[MACE-MPA-0 (machine-learned potential)] cubic intermetallic TaCo₂ (space group Fd3̄m, cubic): cell volume = 305.9 Å³, number of atoms in the cell = 24
[AM05] orthorhombic FeP (iron phosphide) (space group Cmcm, orthorhombic): unit cell volume = 85.33 Å³, number of atoms in the cell = 8
[MACE-MPA-0 (machine-learned potential)] monoclinic Pb₃HfTi₂O₉ (lead hafnium titanium oxide) (space group Pm, monoclinic): volume of the unit cell (15 atoms) = 215.7 Å³
[r2SCAN+rVV10] rhombohedral Ta₃As₂O₁₀F (space group R3, rhombohedral): cell volume (hexagonal axes, Z = 3) = 694.1 Å³
[GFN1-xTB (tight binding)] cubic intermetallic W₇Mo (space group Pm3̄, cubic): volume of the unit cell = 143.2 Å³, number of formula units Z = 1, volume per atom = 17.90 Å³
[r2SCAN meta-GGA] tetragonal Ca₂AsCl (space group P4/mmm, tetragonal): unit cell volume (Z = 1) = 102.7 Å³
[r2SCAN meta-GGA] InGaAl3Sb5 (space group Cm): cell volume = 609.1 Å³, number of formula units Z = 2, volume per atom = 30.45 Å³
[PET-OMAD-S+D3(BJ) (machine-learned potential)] demicheleite-(Br) (BiSBr): unit cell volume = 298.2 Å³, number of formula units Z = 4
[r2SCAN+rVV10] monoclinic NaAsS₂ (space group P2₁/c, monoclinic): conventional cell volume = 363.4 Å³, number of formula units Z = 4
[MS2] monoclinic AuCl₃ (gold chloride) (space group P2₁/c, monoclinic): cell volume (Z = 4) = 473.6 Å³, volume per atom = 29.60 Å³
[revPBE+D3(BJ)] Al3P2As (space group P3m1): conventional cell volume = 123.1 Å³, number of atoms in the cell = 6
[r2SCAN meta-GGA] orthorhombic intermetallic Mn₂₄Fe₅ (space group Fmm2, orthorhombic): conventional cell volume = 1586 Å³, number of atoms in the cell = 116
[rev-vdW-DF2] tetragonal ZrOTe (space group P4/nmm, tetragonal): unit cell volume (Z = 2) = 121.0 Å³
[PET-OMat-S+D3(BJ) (machine-learned potential)] triclinic ordered Hg₀.₅Zn₀.₅Se₀.₂₅Te₀.₇₅ (space group P1, triclinic): volume of the conventional unit cell (8 atoms) = 241.1 Å³
[rev-vdW-DF2] rhombohedral KPt₂Se₃ (potassium platinum selenide) (space group R3̄m, rhombohedral): volume of the unit cell (hexagonal axes, Z = 6) = 910.8 Å³
[r2SCAN meta-GGA] triclinic HfZr₃O₈ (hafnium zirconium oxide) (space group P1̄, triclinic): unit cell volume = 281.8 Å³, number of formula units Z = 2
[DFT (PBEsol)] cubic ordered Hf₀.₂₅Zr₀.₇₅S₂ (space group P4̄3m, cubic): unit cell volume (12 atoms) = 239.0 Å³
[r2SCAN meta-GGA] rhombohedral ZnCdSn₂O₆ (zinc cadmium tin oxide) (space group R3, rhombohedral): unit cell volume (hexagonal axes) = 364.5 Å³, number of formula units Z = 3
[DFT (PBE)] TaNbWP3 (space group Amm2): volume of the conventional unit cell = 373.3 Å³, number of formula units Z = 4, volume per atom = 15.55 Å³
[DFT-LDA] alpha-PbO2-type SnO₂ (space group Pbcn, orthorhombic): volume of the conventional unit cell (12 atoms) = 142.3 Å³
[DFT (PBEsol)] rhombohedral NbTaLiNaSe₆ (space group R3, rhombohedral): unit cell volume (hexagonal axes) = 678.9 Å³, number of formula units Z = 3
[r2SCAN+rVV10] hexagonal Mo₂HfSe₂Te₄ (space group P6̄m2, hexagonal): cell volume (9 atoms) = 237.6 Å³
[DFT-LDA] rhombohedral AlGaNSb (space group R3m, rhombohedral): unit cell volume (hexagonal axes, Z = 3) = 212.7 Å³, volume per atom = 17.73 Å³
[r2SCAN meta-GGA] orthorhombic WMoC₂ (tungsten molybdenum carbide) (space group Pmm2, orthorhombic): unit-cell volume = 41.52 Å³, number of formula units Z = 1